First-principles data

formula	theory	remark	result
film of monoclinic Al₂O₃(100) on cubic Si(110)	r2SCAN+rVV10	-	interfacial work of separation 0.318 J/m2; minimum interfacial distance 2.99 Å; interface dipole 0.188 eV
R-3c Cr2O3(01-12) on Pnma YScO3(110)	r2SCAN+rVV10	-	interfacial work of separation 2.31 J/m2; minimum interfacial distance 1.87 Å; interface dipole -0.0514 eV
Mo(110) bonded to TaN-ended Ta₂N(112̄1)	r2SCAN+rVV10	-	interfacial work of separation 4.62 J/m2; metal–substrate work of adhesion Wa (not exceeding 2σ_metal) 4.62 J/m2; wetting angle 68 deg; interfacial spacing d 2.31 Å
film of zircon-type ZrSiO₄(100) on B3 AlSb(110)	r2SCAN+rVV10	-	interfacial work of separation 1.24 J/m2; minimum interfacial distance 1.82 Å; interface dipole -0.652 eV
Ni(111) on PbWO4(101) (scheelite structure)	r2SCAN+rVV10	this method failed a lab check: a work of adhesion's change between two substrates	interfacial work of separation 0.780 J/m2; metal–substrate work of adhesion Wa (not exceeding 2σ_metal) 0.779 J/m2; wetting angle 133 deg
film of hexagonal Ti₂AlC(0001) on wurtzite-stannite Cu₂HgSiS₄(010)	r2SCAN+rVV10	this method failed a lab check: work of separation	interfacial work of separation 3.03 J/m2
film of bct In(001) on tetragonal MoB(001)	r2SCAN+rVV10	-	interfacial work of separation 1.95 J/m2; minimum interfacial distance 2.38 Å; interfacial contact potential -0.586 eV
film of hexagonal MoS₂(0001) on trigonal BaMg₂Sb₂(0001)	r2SCAN+rVV10	-	interfacial work of separation 0.441 J/m2; minimum interfacial distance 2.76 Å; interface dipole 0.354 eV
film of anti-K2NiF4-type Ca₄P₂O(001) on hexagonal AlN(101̄0)	r2SCAN+rVV10	-	interfacial work of separation 1.19 J/m2; minimum interfacial distance 2.30 Å; interface dipole -1.10 eV
film of cubic GaP(110) on hexagonal CuAlO₂(101̄0)	r2SCAN+rVV10	-	interfacial work of separation 0.75 J/m2; minimum interfacial distance 2.03 Å; interface dipole 0.44 eV
R-3m NaInSe2(10-14) on F-43m GaAs(100), fit 2	r2SCAN+rVV10	-	interfacial work of separation 0.714 J/m2; minimum interfacial distance 2.56 Å; interface dipole -0.617 eV
film of face-centered cubic Pt(100) on NaCl-type TbN(100)	r2SCAN+rVV10	this method failed a lab check: work of separation	interfacial work of separation 2.75 J/m2
film of zircon-type TaBO₄(100) on cubic Ge(110)	r2SCAN+rVV10	-	interfacial work of separation 1.30 J/m2; minimum interfacial distance 1.90 Å; interface dipole 0.372 eV
film of tetragonal W₂B(211) on D8m W₅Si₃(110)	r2SCAN+rVV10	-	interfacial work of separation 5.11 J/m2; minimum interfacial distance 2.08 Å; interfacial contact potential 0.21 eV
film of cubic Xe(111) on trigonal SrMg₂As₂(0001), coincidence cell 3	r2SCAN+rVV10	-	interfacial work of separation 0.150 J/m2; minimum interfacial distance 3.50 Å; interface dipole -0.376 eV
F-43m ZnSe(110) on Fm-3m Na2Se(110)	r2SCAN+rVV10	-	interfacial work of separation 0.479 J/m2; minimum interfacial distance 2.48 Å; interface dipole 1.54 eV
I41/amd HfSiO4(100) on P63/m Ba4Ta2O9(10-12)	r2SCAN+rVV10	-	interfacial work of separation 1.00 J/m2; minimum interfacial distance 2.06 Å; interface dipole 2.51 eV
film of cubic LiCl(100) on cubic CsF(100)	r2SCAN+rVV10	-	interfacial work of separation 0.292 J/m2; minimum interfacial distance 1.77 Å; interface dipole 1.15 eV
Fm-3m CaF2(111) on I41/a SrAu2O4(110)	r2SCAN+rVV10	-	interfacial work of separation 0.919 J/m2; minimum interfacial distance 2.03 Å; interface dipole -0.604 eV
film of face-centered cubic Al(111) on scheelite-type CaZnF₄(112)	r2SCAN+rVV10	this method failed a lab check: work of separation	interfacial work of separation 0.739 J/m2
film of zircon-type TbAsO₄(110) on hexagonal ZnO(101̄0)	r2SCAN+rVV10	-	interfacial work of separation 0.983 J/m2; minimum interfacial distance 2.01 Å; interface dipole 0.580 eV
film of cubic RuSi(110) on cubic AlP(110)	r2SCAN+rVV10	-	interfacial work of separation 2.01 J/m2; minimum interfacial distance 2.22 Å; interface dipole 0.652 eV
film of hexagonal MoSe₂(0001) on cubic SnTe(111)	r2SCAN+rVV10	-	interfacial work of separation 0.289 J/m2; minimum interfacial distance 3.19 Å; interface dipole 0.239 eV
film of orthorhombic GeSe(001) on monoclinic AlNbO₄(201̄)	r2SCAN+rVV10	-	interfacial work of separation 0.44 J/m2; minimum interfacial distance 2.06 Å; interface dipole 0.35 eV
Nb(110) bonded to corundum-type Al₂O₃(011̄2)	r2SCAN+rVV10	this method failed a lab check: a work of adhesion's change between two substrates	interfacial work of separation 1.92 J/m2; metal–substrate work of adhesion Wa (not exceeding 2σ_metal) 1.92 J/m2; wetting angle 103 deg
film of orthorhombic BaNb₂O₆(021) on orthorhombic PdS₂(001)	r2SCAN+rVV10	-	interfacial work of separation 0.351 J/m2; minimum interfacial distance 2.62 Å; interface dipole -0.330 eV
F-43m ZnS(110) on I-42d ZnSnP2(100)	r2SCAN+rVV10	-	interfacial work of separation 0.478 J/m2; minimum interfacial distance 2.34 Å; interface dipole 0.395 eV
P-6m2 WC(11-20) on P-3m1 Pd3P2S8(0001)	r2SCAN+rVV10	this method failed a lab check: work of separation	interfacial work of separation 1.53 J/m2
P41212 Ti5Si4(001) on I4/mmm Ca4Bi2O(001)	r2SCAN+rVV10	this method failed a lab check: work of separation	interfacial work of separation 1.50 J/m2
film of hexagonal SrAg₅(101̄0) on cubic Fe(110)	r2SCAN+rVV10	-	interfacial work of separation 2.56 J/m2; minimum interfacial distance 2.55 Å; interfacial contact potential -0.81 eV
Ni(111) bonded to B-ended W₂B(001)	r2SCAN+rVV10	this method failed its lab check	interfacial work of separation 4.59 J/m2; metal–substrate work of adhesion Wa (not exceeding 2σ_metal) 4.59 J/m2; wetting angle 31 deg
P63/mmc PtSn(10-11) on F-43m GaSb(100)	r2SCAN+rVV10	this method failed a lab check: work of separation	interfacial work of separation 1.88 J/m2